Simulation summary

Crystal  Symmetry  Functional  Result
LaMgPd2Ge2  P-3m1, no. 164  r²SCAN  electrons per atom (filled shells, Ge 4s) 1.5; band centre from the Fermi level (filled shells, Ge 4s) -8.78 eV; electrons per atom (filled shells, Ge 4p) 3.1; band centre from the Fermi level (filled shells, Ge 4p) -2.83 eV
MnAmSbO6  P-31c, no. 163  r2SCAN+U  electrons per atom (filled shells, Sb 5s) 0.7; band centre from the valence band top (filled shells, Sb 5s) -9.42 eV; electrons per atom (filled shells, Sb 5p) 1.0; band centre from the valence band top (filled shells, Sb 5p) -6.26 eV; electrons per atom (filled shells, O 2p) 4.9; band centre from the valence band top (filled shells, O 2p) -4.18 eV
La8SiAs3Te4  R-3m, no. 166  r2SCAN+rVV10  electrons per atom (filled shells, La 5d) 2.0; electrons per atom (filled shells, La 4f) 0.2; band centre from the Fermi level (filled shells, La 4f) -2.15 eV; electrons per atom (filled shells, Si 3p) 3.0; band centre from the Fermi level (filled shells, Si 3p) -1.41 eV; electrons per atom (filled shells, As 4s) 1.5
Y2Rh3ZnGa4  P-4m2  r²SCAN  electrons per atom (filled shells, Y 4d) 1.9; band centre from the Fermi level (filled shells, Y 4d) -2.57 eV; electrons per atom (filled shells, Rh 4d) 8.4; band centre from the Fermi level (filled shells, Rh 4d) -2.57 eV; electrons per atom (filled shells, Zn 3d) 9.9; band centre from the Fermi level (filled shells, Zn 3d) -7.57 eV
Li6Rh2O7  P-1, no. 2  r²SCAN  electrons per atom (filled shells, Rh 4d) 7.0; band centre from the valence band top (filled shells, Rh 4d) -3.56 eV; electrons per atom (filled shells, O 2p) 5.1; band centre from the valence band top (filled shells, O 2p) -3.58 eV
Na3LaSc2Te6  C2/m, no. 12  r2SCAN+rVV10  electrons per atom (filled shells, Te 5p) 4.8; band centre from the valence band top (filled shells, Te 5p) -1.88 eV
TiTa3Mo2  P4/mmm  r²SCAN  electrons per atom (filled shells, Ti 3d) 2.8; band centre from the Fermi level (filled shells, Ti 3d) -1.14 eV; electrons per atom (filled shells, Ta 5d) 4.0; band centre from the Fermi level (filled shells, Ta 5d) -1.91 eV; electrons per atom (filled shells, Mo 4d) 5.4; band centre from the Fermi level (filled shells, Mo 4d) -2.03 eV
Y3PSe2  Immm  r²SCAN  electrons per atom (filled shells, Y 4d) 2.1; electrons per atom (filled shells, P 3p) 3.9; band centre from the Fermi level (filled shells, P 3p) -3.56 eV; electrons per atom (filled shells, Se 4p) 4.6; band centre from the Fermi level (filled shells, Se 4p) -5.01 eV
SrTiNiP2  I-4m2, no. 119  r²SCAN  electrons per atom (filled shells, Ti 3d) 3.0; band centre from the Fermi level (filled shells, Ti 3d) -2.64 eV; electrons per atom (filled shells, Ni 3d) 8.9; band centre from the Fermi level (filled shells, Ni 3d) -1.94 eV; electrons per atom (filled shells, P 3p) 4.2; band centre from the Fermi level (filled shells, P 3p) -3.67 eV
MnVTe4  P2/m, no. 10  r2SCAN+rVV10  electrons per atom (filled shells, Te 5p) 4.4; band centre from the Fermi level (filled shells, Te 5p) -2.68 eV
NiAgZn2  R-3m, no. 166  r²SCAN  electrons per atom (filled shells, Ni 3d) 9.0; band centre from the Fermi level (filled shells, Ni 3d) -1.55 eV; electrons per atom (filled shells, Ag 4d) 9.9; band centre from the Fermi level (filled shells, Ag 4d) -5.37 eV; electrons per atom (filled shells, Zn 3d) 10; band centre from the Fermi level (filled shells, Zn 3d) -7.60 eV
C11H11ClN2O3  P-1, no. 2  r2SCAN+rVV10  electrons per atom (filled shells, C 2p) 2.6; band centre from the valence band top (filled shells, C 2p) -5.33 eV; electrons per atom (filled shells, H 1s) 0.7; band centre from the valence band top (filled shells, H 1s) -5.52 eV; electrons per atom (filled shells, O 2p) 4.1; band centre from the valence band top (filled shells, O 2p) -5.02 eV